Task: estimate the HSE06 hybrid DFT result for Pb$_{2}$Li$_{2}$YCa (P-3m1).
Answer: unit cell volume (Z = 1) 150.7 Å³

Q: What does GGA-PBEsol give for CSi$_{15}$ (Amm2)?
A: The unit cell volume is 596.5 Å³, the number of atoms in the cell is 32 and the volume per atom is 18.64 Å³.